{"formula": "tetragonal TbB4 (terbium tetraboride)", "sg": "P4/mbm, #127", "xc": "PBE", "volume of the conventional unit cell [Å³]": 204.2, "number of formula units Z": 4}
{"formula": "rhombohedral AlSiS", "sg": "R-3m, #166", "xc": "HSE06", "unit cell volume (hexagonal axes, 18 atoms) [Å³]": 415.4}
{"formula": "trigonal ordered W0.5Mo0.5S2", "sg": "P-3m1, #164", "xc": "GFN1-xTB (tight binding)", "remark": "doubtful: it relaxed to a cell whose proportions differ from the given one's by over 8%", "volume of the unit cell [Å³]": 207.5, "number of atoms in the cell": 12}
{"formula": "cubic Ag2O", "sg": "Pn-3m", "xc": "rVV10", "cell volume V [Å³]": 112.2, "number of atoms in the cell": 6, "volume per atom [Å³]": 18.69}
{"formula": "trigonal Mo4IrRhAl6", "sg": "P-3m1, #164", "xc": "r2SCAN", "volume of the conventional unit cell [Å³]": 173.7, "number of formula units Z": 1}
{"formula": "Ni7CoOSe15", "sg": "P1", "xc": "r2SCAN", "unit-cell volume [Å³]": 433.0, "number of formula units Z": 1}
{"formula": "A15 Mo3Al", "sg": "Pm-3n, #223", "xc": "PET-OMAD-S (machine-learned potential)", "unit-cell volume (8 atoms) [Å³]": 119.0, "volume per atom [Å³]": 14.88}
{"formula": "Li2AgCuS2", "sg": "Ibam", "xc": "r2SCAN", "volume of the conventional unit cell [Å³]": 405.8, "number of formula units Z": 4}